Compound, Space group, Functional, Result
cubic CdLa3O, Pm-3m, PET-MAD-S 1.6 (machine-learned potential), unit cell volume 127.9 Å³; number of atoms in the cell 5
monoclinic MgCuAgI4, C2, r²SCAN, unit cell volume 492.5 Å³; number of atoms in the cell 14; volume per atom 35.18 Å³
tetragonal KCoO2, P4/nmm, HSE06, volume of the unit cell (Z = 2) 115.0 Å³
cubic ThNiPb, F-43m, r²SCAN, cell volume (Z = 4) 290.9 Å³
rhombohedral SnCdZn4O6, R3, LDA, unit cell volume (hexagonal axes) 458.9 Å³; number of atoms in the cell 36; volume per atom 12.75 Å³
tetragonal CsOs2P2, I4/mmm, r2SCAN+rVV10, cell volume V (10 atoms) 222.7 Å³; volume per atom 22.27 Å³
tetragonal Ra2SbBr, I4_1/amd, HSEsol, unit cell volume 716.3 Å³; number of atoms in the cell 16; volume per atom 44.77 Å³
tetragonal Pd3Cu, I4/mmm, r²SCAN, volume of the conventional unit cell 113.2 Å³; number of formula units Z 2; volume per atom 14.15 Å³
rhombohedral ScCdInO4, R3m, GGA-PBE, unit cell volume (hexagonal axes) 299.0 Å³; number of formula units Z 3
triclinic CH2O2F2·HF, P-1, r2SCAN0, unit cell volume 175.1 Å³; number of atoms in the cell 18; volume per atom 9.730 Å³
orthorhombic Ni3Ag2Ga, Cmmm, r²SCAN, cell volume (Z = 2) 158.0 Å³
skutterudite LaRu4P12, -, PET-MAD-S 1.6 (machine-learned potential), unit cell volume (Z = 2) 530.4 Å³
trigonal Li2Ti2Ge2O9, P-3c1, r²SCAN, conventional cell volume 295.8 Å³; number of formula units Z 2; volume per atom 9.860 Å³
monoclinic Pb4SSeTe2, C2, r²SCAN, unit cell volume 1022 Å³; number of formula units Z 4; volume per atom 31.93 Å³
LaZn2Ga3, P6/mmm, LAK, unit cell volume (6 atoms) 118.5 Å³
L21 TaFe2Al, -, LC-ωPBE, unit-cell volume (Z = 4) 194.9 Å³
Si3C2Ge, Imm2, GGA-PBEsol, unit cell volume 156.1 Å³; number of atoms in the cell 12
monoclinic ZrCl4 (zirconium tetrachloride), P2/c, MACE-MPA-0+D3(BJ) (machine-learned potential), cell volume V (Z = 2) 284.3 Å³
Zn2TiGeO6, R3, GGA-PBE, unit-cell volume (hexagonal axes) 315.5 Å³; number of formula units Z 3
monoclinic Sc3Mn18Sn19, C2/m, r²SCAN, conventional cell volume 1533 Å³; number of formula units Z 2
hexagonal Nb2Se3Te, P-6m2, SCAN+rVV10, unit cell volume 281.6 Å³; number of formula units Z 2; volume per atom 23.47 Å³
tetragonal Nb4Ru5Zn, P4/mmm, GGA-PBEsol, unit cell volume (10 atoms) 150.4 Å³; volume per atom 15.04 Å³
Mg10SeSTe8, C222, PET-OMat-S (machine-learned potential), volume of the unit cell 1295 Å³; number of atoms in the cell 40
orthorhombic TiRhCoCu, Pmmm, MACE-MPA-0 (machine-learned potential), cell volume (4 atoms) 51.72 Å³
Sr11Au4In9, Cmmm, r²SCAN, unit cell volume 1468 Å³; number of formula units Z 2
monoclinic ordered Ga0.5Al1.5BAs3, Cm, PET-OMat-S (machine-learned potential), unit cell volume (24 atoms) 482.2 Å³
tetragonal NbMo3, P4_2/mmc, PET-MAD-S 1.6 (machine-learned potential), cell volume (Z = 2) 130.7 Å³; volume per atom 16.34 Å³
tetragonal Ba2LiGaO4, P4/mmm, GGA-PBEsol, volume of the conventional unit cell 124.6 Å³; number of formula units Z 1
CsCl-type TiFe, -, r²SCAN, unit cell volume (2 atoms) 25.39 Å³; volume per atom 12.69 Å³
Ca2Cu6Sb5, I4/mmm, r²SCAN, unit cell volume (26 atoms) 546.5 Å³
tetragonal BaMg2PtAu, I4mm, r²SCAN, unit-cell volume 239.0 Å³; number of formula units Z 2; volume per atom 23.90 Å³
In2GaAlN4, Cm, PET-OMAD-S (machine-learned potential), volume of the conventional unit cell (16 atoms) 209.4 Å³